| Crystal | Symmetry | System | Theory | Theoretical band gap [eV] | measured |
|---|---|---|---|---|---|
| Br₈Cu₂HfK | P-1, No. 2 | - | HSE06 | 0.93 | - |
| pyrite-type NiS₂ | Pa-3, No. 205 | geometry optimized with r2SCAN | r²SCAN0 | 3.84 | band gap = 0.3 eV (vaesite, 300 K, approximate value) |
| 4H-CGe | P6₃mc, No. 186 | uniaxially strained by -1.5% along [0001] | evGW@r²SCAN | 3.05 | - |
| CaO₆PuY | P-31c, No. 163 | - | HSE06 | 3.18 | - |
| LaN₂Sr | C2/m, No. 12 | - | HSE06 | 0.00 | - |
| SrEuAg2Sb2 | P-3m1 | - | HSE06 | 0.13 | - |
| MgNiRhSb | F-43m, No. 216 | - | HSE06 | 0.00 | - |
| SSe₂Sn₄Te | P4mm, No. 99 | with the lattice vectors of Pb₄SSe₂Te | LDA | 0.00 | - |